Simulation summary

## Mg2Pt9V in P4/mmm
r2SCAN + spin-orbit coupling results
magnetic anisotropy constant K: -0.27 MJ/m³
magnetic anisotropy energy (MAE): -0.31 meV per magnetic atom

## TiZn16 in Cmcm
r2SCAN results
remark: metallic, and in good metals electrons carry most of the heat
B/G: 2.65
longitudinal wave velocity: 4.42 km s⁻¹
shear sound velocity: 2.21 km s⁻¹
average sound velocity: 2.48 km s⁻¹
Debye temperature θ_D: 304 K
glass limit of κ_lat: 0.83 W m⁻¹ K⁻¹

## As4Ge2HgMg in I-4
r2SCAN+rVV10 results
magnetization M: 0.00 μB per atom

## GeNi4P2Sr in P4/mmm
r2SCAN results
NN Ni–P separation: 2.20 Å
NN Ni–Ge separation: 2.37 Å
NN Sr–P separation: 3.21 Å

## Co3Fe2Mn in P4/mmm
r2SCAN results
volume per atom: 11.5 Å3/atom

## Ca7CrN6 in Pbcn
r2SCAN shifted to the HSE06 gap results
computed absorption onset relative to the band gap: 0.15 eV
absorption threshold for vertical transitions at α = 10 μm⁻¹: 1.99 eV
linear absorption coefficient (direct transitions, 589 nm): 13 per μm
photovoltaic efficiency limit of a 0.5 μm film from direct optical transitions: 23.0 %

## CaO5Te2(100) in P2_1/c, O-terminated, with Te beneath, from the bulk band edges
HSE06 results
VBM depth below vacuum: 7.60 eV

## LiAg2PS4 in I-42m, Ni on Li's site
r2SCAN with HSE06 band edges results
remark: further charges may be stable
zero-phonon energy for electron capture at a centre of charge +1: 2.06 eV
lattice relaxation energy for electron capture by the +1 charge state: 0.30 eV
mean energy of the phonons coupled to electron capture by a center of charge +1: 35 meV
Huang–Rhys factor S (lower bound, electron capture, q = +1): 8.6
classical nonradiative multiphonon (NMP) barrier for electron capture in charge state +1: 2.56 eV
peak emission energy E_em for electron capture at charge +1 (if radiative): 1.76 eV

## ordered Mg0.8Zn0.2O in C2/m, Mg_Zn, in the growth that favours it most
r2SCAN with HSE06 band edges results
remark: Its formation energy is below zero at every Fermi level, so either the crystal takes up this defect in bulk, or a competing phase that would limit it isn't listed
defect formation energy E^f for a mid-gap Fermi level: -0.28 eV

## CdHfN2 in R-3m, +1.6% biaxial strain in the (0001) plane, other dimensions held
r2SCAN results
lowest zone-centre optic mode frequency (negative when imaginary): 59.56 cm⁻¹
average electronic part of the relative permittivity: 8.637
mean long-wavelength refractive index: 2.939
n_e − n_o: -0.205

## Br6GaHfRb in P-31c
r2SCAN+rVV10 results
avg. Bader vol. (Rb): 29.3 Å3
avg. Bader vol. (Ga): 23.8 Å3
avg. Bader vol. (Hf): 12.6 Å3
avg. Bader vol. (Br): 41.6 Å3

## IrPTe in P2_13, at 300 K
r2SCAN results
lattice thermal conductivity: 38 W m⁻¹ K⁻¹
lattice thermal conductivity without isotope scattering: 40 W m⁻¹ K⁻¹
κ_L at 100 nm grain size: 14 W m⁻¹ K⁻¹
thermal diffusivity α (lattice only): 19 mm²/s
constant-volume volumetric heat capacity ρc_v: 2.00 MJ/(m³ K)
mode-heat-capacity-weighted average anharmonic linewidth as a percentage of frequency: 0.19

## Te2O5 in P21
r2SCAN results
remark: signs depend on the cell's orientation
electro-optic tensor element r61: 1.19 pm/V
electro-optic tensor element r12: -0.72 pm/V

## AlIr3La2 in R-3m, 193Ir Mössbauer spectrum
r2SCAN results
Ir isomer shift relative to Ir metal: 0.69 mm/s

## BaIn2O6Ru in C2/m
r2SCAN results
volume per atom: 16.5 Å3/atom

## MoSi4V in C2/m
HSE12 results
computed E_gap: 0.00 eV

## AgF6P in R-3
r2SCAN results
band gap pressure coefficient: 14.2 meV/GPa
computed dE_g/d ln V: -0.29 eV
computed change in the smallest direct energy gap per unit volumetric strain: -0.26 eV
bulk modulus of elasticity: 20.2 GPa

## C10H10F2O6 in P-1
r2SCAN+rVV10 results
C 2p electron count per atom (filled states): 2.5
occupied C 2p band center relative to the valence band maximum: -5.04 eV
H 1s electron count per atom (filled states): 0.7
occupied H 1s band center relative to the valence band maximum: -4.75 eV
O 2p electron count per atom (filled states): 4.5
occupied O 2p band center relative to the valence band maximum: -3.84 eV

## hexagonal Mn3Sn in P63/mmc, dilute Al solute
r2SCAN results
remark: it replaces Sn; with a chemical potential of -0.16 eV for the replaced atom
solution energy relative to the elemental solute: -0.43 eV

## Fe3Co4Al in P4/mmm
the RPA on formation and cohesion (on r2SCAN's orbitals) results
E_coh (RPA): 4.26 eV per atom

## NNi3Sn in Pm-3m, +3% biaxial strain in the (111) plane
optB88-vdW results
lowest zone-centre optic mode frequency (negative when imaginary): -72.63 cm⁻¹

## Cu2ZrSeS2 in C2/m
HSE06 results
computed smallest valence-to-conduction band separation at the same k-point: 1.54 eV
computed energy gap including spin-orbit interaction: 1.23 eV

## Al4CuLa in Cmcm
r2SCAN results
elastic shear modulus: 59.4 GPa
Young's modulus E: 144 GPa
Poisson's ratio (μ): 0.21
density: 4.59 g/cm3
bulk modulus of elasticity: 83.0 GPa
Ranganathan–Ostoja-Starzewski anisotropy index: 0.15

## C4H12AlLi in P2_1/c
r2SCAN+rVV10 results
EFG tensor eigenvalue V_zz for Li: 0.087 ×10²¹ V/m²
EFG asymmetry (Li): 0.79
modulus of the lithium nuclear quadrupole coupling e²Qq/h: 0.084 MHz
frequency of the uppermost Li NQR line: 0.046 MHz
EFG tensor eigenvalue V_zz for Al: 0.84 ×10²¹ V/m²
EFG asymmetry (Al): 0.43

## B3O6Y in Ibam, H_i
DD-RSH-CAM results
remark: further charges may be stable
transition level (-/+) above E_v: 5.25 eV
transition level (-/+) below E_c: 3.88 eV

## As3LaZn3 in Pnma, As_Zn, site 4c at 0.05 0.25 0.77
r2SCAN with HSE06 band edges results
remark: further charges may be stable
donor level (0/+) above E_v: 0.44 eV
donor level (0/+) below E_c: 0.01 eV

## Cl6CsRb2Sb in R3
r2SCAN+rVV10 results
volume per atom: 36.8 Å3/atom

## CoO4Rb4 in P4_2/nmc
r2SCAN+U results
Rb 4p electron count per atom (filled states): 6.0
occupied Rb 4p band center relative to the valence band maximum: -10.37 eV
Co 3d electron count per atom (filled states): 6.7
occupied Co 3d band center relative to the valence band maximum: -4.67 eV
O 2p electron count per atom (filled states): 5.2
occupied O 2p band center relative to the valence band maximum: -1.37 eV

## Co2GeY6 in Immm
r2SCAN results
Y 4d electron count per atom (filled states): 2.1
occupied Y 4d band center relative to the Fermi level: -1.52 eV
Co 3d electron count per atom (filled states): 7.9
occupied Co 3d band center relative to the Fermi level: -1.75 eV
Ge 4s electron count per atom (filled states): 1.4
occupied Ge 4s band center relative to the Fermi level: -8.48 eV

## AlLiO6Si2 in C2/c
r2SCAN results
elastic stiffness coefficient c33: 287 GPa
elastic stiffness coefficient c44: 104 GPa
elastic stiffness coefficient c66: 83.4 GPa

## Al2O3 in R-3c, migration of the N_O–v_O pair, corundum, q=-1
r2SCAN results
remark: At the highest saddle the closed shell isn't the lowest electronic state
migration barrier for 3D diffusion: 5.17 eV
maximum saddle-point energy of jumps in which the solute moves: 4.58 eV

## Ga4HgSb4Te in R3m, v_Hg, in the growth that favours it most
r2SCAN+rVV10 with HSE06 band edges results
defect formation energy E^f for a mid-gap Fermi level: 0.60 eV